DFT results

compound & space group & case & theory & remark & electron effective mass m* [m₀] \\
\hline
rhombohedral C$_{4}$F$_{6}$ & R-3m & under an applied pressure of 4.5 GPa & TASK & doubtful & 4.07 \\
cubic NaRb$_{2}$NF$_{6}$ & Fm-3m & - & PBEsol & - & 1.48 \\
trigonal AsSeCl & P3m1 & - & HSE06+D3(BJ) & - & 0.27 \\
MnTiO3 & Cmcm & - & r²SCAN+U & - & 1.90 \\
Cu2AlGaO4 & P-6m2 & 2 + 2 superlattice & WC & - & 0.62 \\
monoclinic ScErO$_{2}$Te & P2$_{1}$/m & - & r2SCAN & - & 0.79 \\
K2HgCdF6 & P21/c & - & r2SCAN & - & 0.54 \\
SrAg2Te2 & P-3m1 & - & AM05 & - & 0.10 \\
rhombohedral Ru$_{2}$O$_{3}$F$_{3}$ & R-3 & - & r2SCAN & - & 1.10 \\
tetragonal SnRb$_{2}$Br$_{2}$Cl$_{4}$ & I4/mmm & - & r²SCAN+rVV10 & - & 0.44 \\
monoclinic Be$_{2}$K$_{2}$Rb$_{4}$O$_{5}$ & C2/m & - & r2SCAN & - & 0.43 \\
monoclinic AcPm$_{2}$K$_{3}$Se$_{6}$ & C2/m & - & r²SCAN+rVV10 & - & 0.55 \\
CsNbOCl4 & C2 & - & r²SCAN+rVV10 & - & 4.00 \\
tetragonal Pb$_{9}$O$_{4}$Br$_{10}$ & P4/n & - & r²SCAN+rVV10 & - & 1.10 \\
chalcopyrite-type CuPN$_{2}$ & - & under uniaxial strain of -0.8% in the [001] direction & r2SCAN & - & 0.40 \\
monoclinic HgKCsBr$_{4}$ & P2$_{1}$/m & - & r²SCAN+rVV10 & - & 0.58 \\
rhombohedral Zn$_{6}$SeTe$_{5}$ & R3 & - & vdW-DF3-opt2 & - & 0.09 \\
tetragonal MgRbH$_{2}$F & P4/mmm & - & r2SCAN & - & 0.43 \\
trigonal MnGeTeO$_{6}$ & P-31c & - & r²SCAN+U & - & 0.38 \\
tetragonal HgZnCuBS$_{4}$ & I-4 & in the CuZnHgBSe$_{4}$ lattice & r2SCAN & - & 0.11 \\
monoclinic C$_{10}$H$_{2}$I$_{2}$O$_{2}$S$_{2}$ & P2$_{1}$/c & - & r²SCAN+rVV10 & - & 3.50 \\
KHF2 & P63/mmc & - & HSE06 & - & 0.65 \\
cubic Pb$_{2}$Cm$_{2}$O$_{7}$ & Fd-3m & - & r2SCAN & - & 0.27 \\
cubic TaKF$_{6}$ & Fm-3m & - & r2SCAN & - & 21.00 \\